PtOF$_{2}$ (space group P2$_{1}$/m) was studied in r²SCAN+D4, where its net moment equals 0.00 μB/formula unit. Within r²SCAN+rVV10, zinc selenide (ZnSe) (space group Pnnm) is found to have a net moment of 0.00 μB/formula unit. gallium titanium nitride (GaTi$_{4}$N$_{3}$) (space group P6$_{3}$/mmc) was studied in r2SCAN, where its net moment equals 0.00 μB/formula unit. Within r²SCAN+rVV10, CH4O3Se (space group P-1) is found to have a net moment of 0.00 μB/formula unit. La2ScV (space group Pmm2) was studied in PBE+rVV10L (remark: another spin order may be lower), where its net moment equals 2.25 μB/formula unit. Within r²SCAN+rVV10, sodium tantalum telluride (Na$_{3}$TaTe$_{4}$) (space group I$\bar{4}$3m) is found to have a net moment of 0.00 μB/formula unit. silver antimonide (Ag$_{5}$Sb) (space group Cmmm) was studied in r²SCAN+rVV10, where its net moment equals 0.00 μB/formula unit. MnCuTeO$_{6}$ (space group C2) was studied in r²SCAN+U (remark: the magnetic order is undecided), where its net moment equals 2.00 μB/formula unit.